ε-Bi2O3 (Pccn); DFT-r2SCAN; ε_inf 5.13; ionic dielectric constant 26.0; refractive index (RI) 2.27; birefringence δ 0.203; electronic zero-frequency reflectivity R(0) 0.150; electronic polarizability 12.6 Å³ per formula unit; vs experimental value: Bi2O3 (cubic): refractive index 2.42 (at 589 nm)